Computed values

| Formula | Space group | Method | Result |
|---|---|---|---|
| MnVSe4 | P2/m | r2SCAN+rVV10 | exfoliation energy normalised by in-plane area 22.4 meV/Å²; E_exf 80 meV atom⁻¹; exfoliation energy from a more stable stacking 22.9 meV/Å²; Fermi-level DOS of the isolated layer 0.23 per eV per atom; monolayer WF 5.57 eV |
| ScSe3 | P21/m | optB86b-vdW | exfoliation energy normalised by in-plane area 23.2 meV/Å² |
| PdSeO3 | C2/m | r2SCAN+rVV10 | exfoliation energy normalised by in-plane area 24.3 meV/Å²; E_exf 57 meV atom⁻¹; single-layer ionization energy (IE) 4.86 eV; 1L electron affinity 4.38 eV; layer thickness z_max − z_min from atomic coordinates 4.42 Å |
| VTe2 | P63/mmc | r2SCAN+rVV10 | exfoliation energy normalised by in-plane area 20.4 meV/Å²; E_exf 79 meV atom⁻¹; single-layer ionization energy (IE) 5.32 eV |